Ti2ZnAl (space group P4/mmm, No. 123); PBEsol; conventional cell volume 61.00 Å³; number of formula units Z 1; volume per atom 15.25 Å³
LaSc2Co (space group P4/mmm, No. 123); r²SCAN; conventional cell volume (4 atoms) 92.24 Å³
Ba2ZnBi2 (space group Cmc21); PET-OMat-S (machine-learned potential); conventional cell volume (20 atoms) 792.1 Å³
Cu2MgGeSe4 (space group I-4, No. 82); PBEsol; conventional cell volume (16 atoms) 356.5 Å³
cubic K3Sb (space group Fm-3m); r2SCAN+rVV10; conventional cell volume (16 atoms) 589.0 Å³; volume per atom 36.81 Å³
TiPtPd2 (space group P4/mmm, No. 123); PET-OMAD-S (machine-learned potential); conventional cell volume (4 atoms) 58.24 Å³; volume per atom 14.56 Å³
Gd2Ni7 (space group R-3m); r²SCAN; conventional cell volume (hexagonal axes, Z = 6) 753.3 Å³
Mg2Cd4SeTe5 (space group Pmm2, No. 25); PBEsol; conventional cell volume 394.5 Å³; number of atoms in the cell 12
BaN6 (space group Fddd, No. 70); HSE06; conventional cell volume 985.8 Å³; number of formula units Z 8
Ni2CuTe6 (space group C2/m); r2SCAN+D3(BJ); conventional cell volume (Z = 2) 406.3 Å³
CdIn2SnP4 (space group I-42m); r2SCAN+rVV10; conventional cell volume 405.6 Å³; number of formula units Z 2
BaLaCuS3 (space group Cmcm); PBEsol; conventional cell volume (Z = 4) 578.7 Å³; volume per atom 24.11 Å³
HgGa4As4Te (space group R3m, No. 160); PET-OMat-S (machine-learned potential); conventional cell volume (hexagonal axes) 780.5 Å³; number of formula units Z 3; volume per atom 26.02 Å³
LaMoO3 (space group Pnma); r2SCAN+U+rVV10; conventional cell volume (20 atoms) 266.8 Å³; volume per atom 13.34 Å³
rhombohedral LiNbO3 (space group R3c, No. 161); revPBE+D3; conventional cell volume (hexagonal axes, Z = 6) 315.0 Å³
Nb2O5 (space group Pmmn, No. 59); SevenNet-0 (machine-learned potential); conventional cell volume (14 atoms) 206.0 Å³; volume per atom 14.71 Å³